Calculated properties

DFT-r2SCAN run on La2SmAl6 [P6/mmm] finished: unit-cell volume (9 atoms) = 212.5 Å³
DFT (LDA) run on MoTiCN [R3m, No. 160] finished: unit cell volume (hexagonal axes, 12 atoms) = 116.1 Å³, volume per atom = 9.677 Å³
DFT-r2SCAN run on Mg6As3P [Ia-3, No. 206] finished: volume of the unit cell = 1840 Å³, number of formula units Z = 8, volume per atom = 23.00 Å³
HSE06+D3(BJ) run on ScSb2Se2S2Br [C2/m] finished: conventional cell volume = 374.1 Å³, number of formula units Z = 2, volume per atom = 23.38 Å³
DFT-r2SCAN run on IrLa2Sr [R-3m, No. 166] finished: cell volume (hexagonal axes) = 487.4 Å³, number of formula units Z = 3
MACE-MPA-0 (machine-learned potential) run on AuTh2 [I4/mcm, No. 140] finished: volume of the unit cell (Z = 4) = 337.5 Å³, volume per atom = 28.12 Å³
revPBE run on alpha-Al finished: conventional cell volume = 66.92 Å³, number of atoms in the cell = 4
EAM (force field) run on bcc Mo finished: conventional cell volume (2 atoms) = 31.26 Å³, volume per atom = 15.63 Å³